Computed values

| Crystal | Space group | Method | Heat of formation [eV/atom] |
|---|---|---|---|
| CaPd2Au4 | I4/mmm | r2SCAN meta-GGA | -0.46 |
| Co1 H6 Pt1 | R-3, #148 | HSE06 hybrid DFT | 0.09 |